Calculated properties

We ran DFT (r2SCAN) on Ba$_2$CuPt$_3$Zn$_4$ in No. 115 and found that its states at the Fermi level per eV per atom of its element (Ba 5d) is 0.45, its states at the Fermi level per eV per atom of its element (Pt 5d) is 0.21, its states at the Fermi level per eV per atom of its element (Cu 3d) is 0.061 and its states at the Fermi level per eV per atom of its element (Zn 3d) is 0.007. We ran DFT (r2SCAN) on In$_3$N$_2$Sr$_7$ in No. 65 and found that its states at the Fermi level per eV per atom of its element (Sr 4d) is 0.35, its states at the Fermi level per eV per atom of its element (In 5s) is 0.018, its states at the Fermi level per eV per atom of its element (In 5p) is 1.03 and its states at the Fermi level per eV per atom of its element (N 2p) is 0.095. We ran DFT (r2SCAN) on CsSe$_8$V$_5$ in No. 12 and found that its states at the Fermi level per eV per atom of its element (V 3d) is 0.45 and its states at the Fermi level per eV per atom of its element (Se 4p) is 0.089. When Au$_4$ScZr in No. 123 is calculated with DFT (r2SCAN), the states at the Fermi level per eV per atom of its element (Sc 3d) is 0.31, the states at the Fermi level per eV per atom of its element (Zr 4d) is 0.89 and the states at the Fermi level per eV per atom of its element (Au 5d) is 0.041. We ran DFT (r2SCAN) on NbIrAuZn in P4mm and found that its states at the Fermi level per eV per atom of its element (Nb 4d) is 0.92, its states at the Fermi level per eV per atom of its element (Ir 5d) is 0.34, its states at the Fermi level per eV per atom of its element (Au 5d) is 0.10 and its states at the Fermi level per eV per atom of its element (Zn 3d) is 0.010. When CoGeMnRu in No. 216 is calculated with DFT (r2SCAN), the states at the Fermi level per eV per atom of its element (Mn 3d) is 0.34, the states at the Fermi level per eV per atom of its element (Co 3d) is 0.33, the states at the Fermi level per eV per atom of its element (Ru 4d) is 0.45, the states at the Fermi level per eV per atom of its element (Ge 4s) is 0.018 and the states at the Fermi level per eV per atom of its element (Ge 4p) is 0.14. We ran DFT (r2SCAN) on Mg$_2$S$_8$ScTi$_3$ in No. 166 and found that its states at the Fermi level per eV per atom of its element (Sc 3d) is 0.10, its states at the Fermi level per eV per atom of its element (Ti 3d) is 0.70 and its states at the Fermi level per eV per atom of its element (S 3p) is 0.026. When GaNi$_8$Si$_2$ in No. 12 is calculated with DFT (r2SCAN), the states at the Fermi level per eV per atom of its element (Ni 3d) is 0.68, the states at the Fermi level per eV per atom of its element (Ga 4s) is 0.071, the states at the Fermi level per eV per atom of its element (Ga 4p) is 0.23 and the states at the Fermi level per eV per atom of its element (Si 3p) is 0.27. We ran DFT (r2SCAN) on Cr$_4$MoRu in No. 216 and found that its states at the Fermi level per eV per atom of its element (Mo 4d) is 1.03, its states at the Fermi level per eV per atom of its element (Cr 3d) is 0.82 and its states at the Fermi level per eV per atom of its element (Ru 4d) is 1.17. When Sc3Pt2Zn in P-3m1 is calculated with DFT (r2SCAN), the states at the Fermi level per eV per atom of its element (Sc 3d) is 0.59, the states at the Fermi level per eV per atom of its element (Pt 5d) is 0.26 and the states at the Fermi level per eV per atom of its element (Zn 3d) is 0.009. We ran DFT (r2SCAN) on Sr2Ni4SnGe3 in P-4m2 and found that its states at the Fermi level per eV per atom of its element (Sr 4d) is 0.42, its states at the Fermi level per eV per atom of its element (Ni 3d) is 0.63, its states at the Fermi level per eV per atom of its element (Sn 5s) is 0.040, its states at the Fermi level per eV per atom of its element (Sn 5p) is 0.35, its states at the Fermi level per eV per atom of its element (Ge 4s) is 0.040 and its states at the Fermi level per eV per atom of its element (Ge 4p) is 0.48. When ErNiSi$_2$ in No. 63 is calculated with DFT (r2SCAN), the states at the Fermi level per eV per atom of its element (Er 5d) is 0.46, the states at the Fermi level per eV per atom of its element (Ni 3d) is 0.30 and the states at the Fermi level per eV per atom of its element (Si 3p) is 0.19.